DFT results

crystal	theory	cell volume [Å³]	number of atoms in the cell
chalcopyrite AISe	DFT-PBEsol	436.6	16